Crystal & Space group & Method & Atomic volume [Å^3/atom] \\
\hline
MgZrNiZn & F-43m & r²SCAN & 16.0 \\